First-principles data

According to r2SCAN, Al3IrRhNiZr3 (P-6) has an electrons per atom (filled shells, Zr 4d) of 3.0, a band centre from the Fermi level (filled shells, Zr 4d) of -2.63 eV, an electrons per atom (filled shells, Ni 3d) of 8.9, a band centre from the Fermi level (filled shells, Ni 3d) of -2.29 eV, an electrons per atom (filled shells, Rh 4d) of 8.3 and a band centre from the Fermi level (filled shells, Rh 4d) of -3.07 eV.
According to r2SCAN, ZnCuNiV (P4mm) has a bulk modulus of 158 GPa.
At the r2SCAN+SOC level, Sr2Pd (I4/mmm) shows a volume of 34.7 Å³ per atom.
According to r2SCAN, α-Ta5Si3 (I4/mcm) has a rms displacement at 298 K (Ta, c) of 0.058 Å, a rms displacement at 298 K (Ta, perpendicular to c) of 0.052 Å, a rms displacement at 298 K (Si, c) of 0.078 Å and a rms displacement at 298 K (Si, perpendicular to c) of 0.058 Å.
At the r2SCAN level, Ca3GeS4 (Pmm2) shows a nearest neighbours (Ge–S) of 2.52 Å and a nearest neighbours (Ca–S) of 2.82 Å.
According to HSEsol, AlIn3P4 (P-43m) has a net moment of 0.00 μB per atom.
At the r2SCAN+rVV10 level, C6H6ClNO2 (P2_1/m) shows an electron mass (at 16° from [10−1]) of 1.3 m_e, an electron mass (along b) of 2.0 m_e and an electron mass (at 18° from [101]) of 6.3 m_e.
According to PET-OMAD-S (machine-learned potential), V5Si (Cmmm) (at 4.5 GPa) has a lowest optical phonon at the zone centre (negative if imaginary) of 165.3 cm⁻¹.